Computed values

- Pd2ZrSr in P4/mmm: DFT (r2SCAN) density of states at the Fermi energy 0.59 per eV per atom